When Ag2LiPd4 [Immm] is calculated with HSE06 hybrid DFT, the unit cell volume (14 atoms) is 216.5 Å³ and the volume per atom is 15.47 Å³.
We ran HSE06 hybrid DFT on TiZr2O6 [P4_2/mnm] and found that its unit cell volume (18 atoms) is 214.0 Å³.
When KTl2TcBr8 [P2/m] is calculated with r2SCAN+rVV10, the unit cell volume is 391.0 Å³ and the number of formula units Z is 1.
When Hg2SiSeS3 [P1] is calculated with DFT (PBEsol), the unit cell volume (7 atoms) is 162.8 Å³.
We ran PBE+U on Sn6Gd6Mg17C [Fm-3m] and found that its unit cell volume (Z = 4) is 2861 Å³.
We ran HSE06 hybrid DFT on Al2In2PAs3 [Pmm2] and found that its unit cell volume is 198.7 Å³ and its number of formula units Z is 1.
We ran HSE06 hybrid DFT on KRbSbF5 [Cmcm] and found that its unit cell volume is 628.5 Å³ and its number of formula units Z is 4.
When Ni16Nb6Si7 G phase is calculated with r2SCAN meta-GGA, the unit cell volume (Z = 4) is 1394 Å³.
When Al2InN2As [P3m1] is calculated with PW91, the unit cell volume is 98.87 Å³ and the number of atoms in the cell is 6.
When Pb3SnO4 [Pm] is calculated with rev-vdW-DF2, the unit cell volume (Z = 1) is 153.5 Å³.
We ran r2SCANh on TiFe3Ba4O12 [Cm] and found that its unit cell volume is 503.6 Å³ and its number of formula units Z is 2.
We ran DFT (PBEsol) on Zn2NiCoSc2 [Pmna] and found that its unit cell volume is 173.3 Å³ and its number of atoms in the cell is 12.
When Zn5CuO6 [P-4m2] is calculated with DFT (PBE), the unit cell volume (Z = 1) is 147.7 Å³ and the volume per atom is 12.31 Å³.
When WCuBa2O6 [I4/m] is calculated with SevenNet-0 (machine-learned potential) (remark: doubtful), the unit cell volume is 282.7 Å³, the number of formula units Z is 2 and the volume per atom is 14.14 Å³.
When GaAuV [P4/nmm] is calculated with r2SCAN meta-GGA, the unit cell volume is 92.88 Å³ and the number of formula units Z is 2.
We ran rev-vdW-DF2 on HfSeHBr [R3m] and found that its unit cell volume (hexagonal axes) is 223.5 Å³ and its number of formula units Z is 3.
We ran r2SCAN+rVV10 on Hg7Cd24PtTe32 [P2] and found that its unit cell volume is 2198 Å³ and its number of atoms in the cell is 64.
We ran r2SCAN meta-GGA on Sm2SiO4Te [P2_1/c] and found that its unit cell volume is 536.0 Å³ and its number of formula units Z is 4.
We ran PET-OMat-S (machine-learned potential) on Si3C [Fmm2] and found that its unit cell volume (16 atoms) is 250.4 Å³ and its volume per atom is 15.65 Å³.
We ran r2SCAN+rVV10 on AuCeBaTeSe2 [Cmcm] and found that its unit cell volume is 729.1 Å³ and its number of formula units Z is 4.
We ran DFT-LDA on ZnMg [Pm-3m] and found that its unit cell volume is 32.74 Å³ and its number of formula units Z is 1.
When Ir2Mo5Ni [P-4m2] is calculated with SevenNet-l3i5 (machine-learned potential), the unit cell volume (8 atoms) is 120.9 Å³.
We ran r2SCAN+rVV10 on CuSnOF7 [P-1] and found that its unit cell volume (40 atoms) is 511.2 Å³.
When Al4IrNiSr2 [Amm2] is calculated with r2SCAN meta-GGA, the unit cell volume is 344.5 Å³ and the number of formula units Z is 2.
We ran r2SCAN meta-GGA on Ag2Co3Mo3 [Pmm2] (remark: doubtful) and found that its unit cell volume (8 atoms) is 115.4 Å³ and its volume per atom is 14.43 Å³.
We ran HSE06 hybrid DFT on SnZn2S4 [I-42m] and found that its unit cell volume (14 atoms) is 321.9 Å³ and its volume per atom is 22.99 Å³.
When GaAgO2 [R3m] is calculated with PW91, the unit cell volume (hexagonal axes, 12 atoms) is 169.4 Å³ and the volume per atom is 14.12 Å³.
When Tl3Mg [Pm-3m] is calculated with r2SCAN meta-GGA, the unit cell volume is 108.6 Å³ and the number of formula units Z is 1.
We ran PET-OMat-S (machine-learned potential) on NiCe [Cmcm] and found that its unit cell volume (8 atoms) is 161.4 Å³.
We ran r2SCAN+D4 on Bi2PtTe2Se3 [P-3m1] and found that its unit cell volume (8 atoms) is 225.8 Å³ and its volume per atom is 28.22 Å³.
We ran r2SCAN meta-GGA on Ir5Nb [P2/m] and found that its unit cell volume (6 atoms) is 87.95 Å³.
We ran r2SCAN meta-GGA on Pt2Mo [C2/m] and found that its unit cell volume is 90.90 Å³ and its number of formula units Z is 2.